DFT results

Q: What does DFT-r2SCAN give for tetragonal Sc$_{2}$HfAl$_{9}$ (space group P4/mmm)?
A: The density of states at the Fermi level is 0.30 per eV per atom.

Q: What does DFT-r2SCAN give for the 99Ru Mössbauer spectrum of tetragonal Pd$_{2}$RuO$_{6}$ (space group P4$_{2}$/mnm)?
A: The isomer shift (IS) at the Ru site relative to Ru metal is -0.10 mm/s, the Ru quadrupole interaction eQV_zz is 0.77 mm/s, the electric field gradient (EFG) V$_{zz}$ at ruthenium nuclei is 9.93 ×10²¹ V/m² and the EFG asymmetry parameter η at the Ru site is 0.88.

Q: What does DFT-r2SCAN give for tetragonal V$_{2}$RhPd (space group P4/mmm)?
A: The Re(ε) at 633 nm is -4.9 and the imaginary dielectric function ε$_{2}$(633 nm) is 35.

Task: estimate the DFT-r2SCAN result for cubic ZnAl$_{5}$O$_{8}$ (space group F$\bar{4}$3m).
Answer: volume 10 Å³/atom